Formula & Symmetry & Theory & Average electron effective mass [m0] \\
\hline
LiSH & No. 40 & r2SCAN & 0.57 \\